Y4GeSeS2 (P2/m) was studied in r2SCAN meta-GGA, where its unscreened plasma energy of free electrons equals 4.33 eV, its least unscreened plasma energy over polarisations equals 3.98 eV, its lowest plasmon equals 17.18 eV, its sunlight absorbed by an opaque piece equals 55 %, its daylight through a 10 nm film equals 54 % and its width of hyperbolic range equals 0.00 eV.
Within r2SCAN meta-GGA, lanthanum indium nitride (La7In3N2) (Cmmm) is found to have a unscreened plasma energy of free electrons of 2.76 eV, a least unscreened plasma energy over polarisations of 2.25 eV, a lowest plasmon of 11.18 eV, a plasmonic quality −ε1/ε2 at 633 nm of 0.29, a sunlight absorbed by an opaque piece of 44 % and a daylight through a 10 nm film of 30 %.
La8RuIn2 intermetallic (C2/m) was studied in r2SCAN meta-GGA, where its unscreened plasma energy of free electrons equals 2.25 eV, its least unscreened plasma energy over polarisations equals 1.92 eV, its lowest plasmon equals 11.10 eV, its plasmonic quality −ε1/ε2 at 633 nm equals 0.14, its sunlight absorbed by an opaque piece equals 38 % and its daylight through a 10 nm film equals 19 %.
ytterbium iridium silicide (YbIrSi) (Pnma) was studied in r2SCAN meta-GGA, where its unscreened plasma energy of free electrons equals 1.57 eV, its least unscreened plasma energy over polarisations equals 1.22 eV, its sunlight absorbed by an opaque piece equals 50 %, its daylight through a 10 nm film equals 33 % and its mean interband ε2 from 800 to 2500 nm equals 31.
Within r2SCAN meta-GGA, Sc4AsSeS2 (P2/m) is found to have a unscreened plasma energy of free electrons of 4.18 eV, a least unscreened plasma energy over polarisations of 3.78 eV, a lowest plasmon of 18.72 eV, a plasmonic quality −ε1/ε2 at 633 nm of 0.00, a sunlight absorbed by an opaque piece of 49 % and a daylight through a 10 nm film of 66 %.
Within r2SCAN meta-GGA, Pr2Ni7P4 (Pmn21) is found to have a unscreened plasma energy of free electrons of 1.96 eV, a least unscreened plasma energy over polarisations of 1.39 eV, a lowest plasmon of 17.30 eV, a sunlight absorbed by an opaque piece of 46 %, a daylight through a 10 nm film of 32 % and a width of hyperbolic range of 0.00 eV.
Within r2SCAN meta-GGA, HfCoRhCu intermetallic (Pmmm) is found to have a unscreened plasma energy of free electrons of 3.80 eV, a least unscreened plasma energy over polarisations of 2.90 eV, a lowest plasmon of 15.64 eV, a sunlight absorbed by an opaque piece of 44 %, a daylight through a 10 nm film of 11 % and a width of hyperbolic range of 0.00 eV.
Within r2SCAN meta-GGA, Mo2NiPt intermetallic (Pmmn) is found to have a unscreened plasma energy of free electrons of 4.80 eV, a least unscreened plasma energy over polarisations of 3.34 eV, a lowest plasmon of 13.26 eV, a sunlight absorbed by an opaque piece of 36 %, a daylight through a 10 nm film of 12 % and a width of hyperbolic range of 0.00 eV.
Within r2SCAN meta-GGA, Ta3PdAu intermetallic (I4mm) is found to have a unscreened plasma energy of free electrons of 4.31 eV, a least unscreened plasma energy over polarisations of 2.59 eV, a lowest plasmon of 15.91 eV, a sunlight absorbed by an opaque piece of 43 %, a daylight through a 10 nm film of 21 % and a width of hyperbolic range of 0.00 eV.
SrZn2Al intermetallic (Cmcm) was studied in r2SCAN meta-GGA, where its unscreened plasma energy of free electrons equals 4.41 eV, its least unscreened plasma energy over polarisations equals 3.64 eV, its lowest plasmon equals 11.07 eV, its plasmonic quality −ε1/ε2 at 633 nm equals 0.09, its sunlight absorbed by an opaque piece equals 41 % and its daylight through a 10 nm film equals 22 %.
LaIrGa (Pnma) was studied in r2SCAN meta-GGA, where its unscreened plasma energy of free electrons equals 3.55 eV, its least unscreened plasma energy over polarisations equals 2.30 eV, its lowest plasmon equals 13.90 eV, its sunlight absorbed by an opaque piece equals 41 %, its daylight through a 10 nm film equals 24 % and its width of hyperbolic range equals 0.00 eV.
Within r2SCAN meta-GGA, GdHg intermetallic (Pm-3m) is found to have a unscreened plasma energy of free electrons of 4.56 eV, a lowest plasmon of 12.39 eV, a plasmonic quality −ε1/ε2 at 633 nm of 0.37, a sunlight absorbed by an opaque piece of 41 %, a daylight through a 10 nm film of 33 % and a mean interband ε2 from 800 to 2500 nm of 31.
BiScTaO6 (P42nm) was studied in r2SCAN meta-GGA, where its unscreened plasma energy of free electrons equals 2.03 eV, its least unscreened plasma energy over polarisations equals 1.07 eV, its lowest plasmon equals 1.11 eV, its width of clear window above plasmon equals 0.49 eV, its sunlight absorbed by an opaque piece equals 76 % and its daylight through a 10 nm film equals 69 %.
La2NCl (R-3m) was studied in r2SCAN meta-GGA, where its unscreened plasma energy of free electrons equals 2.57 eV, its least unscreened plasma energy over polarisations equals 0.87 eV, its lowest plasmon equals 2.59 eV, its width of clear window above plasmon equals 0.00 eV, its plasmonic quality −ε1/ε2 at 633 nm equals 1.0 and its sunlight absorbed by an opaque piece equals 47 %.
Within r2SCAN meta-GGA, niobium nickel phosphide (NbNiP2) (Pnma) is found to have a unscreened plasma energy of free electrons of 2.78 eV, a least unscreened plasma energy over polarisations of 2.45 eV, a lowest plasmon of 21.80 eV, a sunlight absorbed by an opaque piece of 47 %, a daylight through a 10 nm film of 25 % and a width of hyperbolic range of 0.00 eV.
Within r2SCAN meta-GGA, SrGdFe4C4 (P4/mmm) is found to have a unscreened plasma energy of free electrons of 2.59 eV, a least unscreened plasma energy over polarisations of 1.79 eV, a lowest plasmon of 12.61 eV, a sunlight absorbed by an opaque piece of 50 %, a daylight through a 10 nm film of 28 % and a width of hyperbolic range of 0.00 eV.
Within r2SCAN meta-GGA, Ca2Pd3PtGa4 (P-4m2) is found to have a unscreened plasma energy of free electrons of 4.66 eV, a least unscreened plasma energy over polarisations of 4.15 eV, a lowest plasmon of 12.73 eV, a plasmonic quality −ε1/ε2 at 633 nm of 1.2, a sunlight absorbed by an opaque piece of 28 % and a daylight through a 10 nm film of 37 %.
YRh4ZnGa2 intermetallic (P4/mmm) was studied in r2SCAN meta-GGA, where its unscreened plasma energy of free electrons equals 3.64 eV, its least unscreened plasma energy over polarisations equals 3.51 eV, its lowest plasmon equals 13.77 eV, its sunlight absorbed by an opaque piece equals 48 %, its daylight through a 10 nm film equals 21 % and its width of hyperbolic range equals 0.00 eV.
zirconium telluride (Zr2Te) (C2/m) was studied in r2SCAN+rVV10, where its unscreened plasma energy of free electrons equals 2.03 eV, its least unscreened plasma energy over polarisations equals 1.40 eV, its lowest plasmon equals 17.74 eV, its sunlight absorbed by an opaque piece equals 51 %, its daylight through a 10 nm film equals 32 % and its width of hyperbolic range equals 0.00 eV.
Within r2SCAN meta-GGA, Au5ZnSn (P4/mmm) is found to have a unscreened plasma energy of free electrons of 7.05 eV, a least unscreened plasma energy over polarisations of 6.87 eV, a plasmonic quality −ε1/ε2 at 633 nm of 1.4, a sunlight absorbed by an opaque piece of 22 %, a daylight through a 10 nm film of 28 % and a width of hyperbolic range of 0.00 eV.
Al2Pt2Co2MnTi (P-4m2) was studied in r2SCAN meta-GGA, where its unscreened plasma energy of free electrons equals 3.42 eV, its least unscreened plasma energy over polarisations equals 3.06 eV, its lowest plasmon equals 17.52 eV, its sunlight absorbed by an opaque piece equals 51 %, its daylight through a 10 nm film equals 17 % and its width of hyperbolic range equals 0.00 eV.
SrHg2In2 intermetallic (I4/mmm) was studied in r2SCAN meta-GGA, where its unscreened plasma energy of free electrons equals 5.83 eV, its least unscreened plasma energy over polarisations equals 5.20 eV, its lowest plasmon equals 9.42 eV, its plasmonic quality −ε1/ε2 at 633 nm equals 0.31, its sunlight absorbed by an opaque piece equals 35 % and its daylight through a 10 nm film equals 22 %.
Y2Rh6SiB (Fm-3m) was studied in r2SCAN meta-GGA, where its unscreened plasma energy of free electrons equals 2.78 eV, its lowest plasmon equals 12.94 eV, its sunlight absorbed by an opaque piece equals 45 %, its daylight through a 10 nm film equals 15 % and its mean interband ε2 from 800 to 2500 nm equals 17.
Within r2SCAN meta-GGA, strontium copper silver germanide (SrCuAgGe2) (I-4m2) is found to have a unscreened plasma energy of free electrons of 5.58 eV, a least unscreened plasma energy over polarisations of 5.05 eV, a lowest plasmon of 13.45 eV, a sunlight absorbed by an opaque piece of 46 %, a daylight through a 10 nm film of 41 % and a width of hyperbolic range of 0.00 eV.